{"compound": "CoNi2Cd", "space_group": "P4/mmm, #123", "method": "GGA-PBEsol", "mass density [g/cm3]": 9.591, "average nearest-neighbor distance [Å]": 2.479, "lattice parameter along the a axis [Å]": 2.687, "c [Å]": 6.925, "⟨d⟩ from the Cd site to its 12 NNs [Å]": 2.725}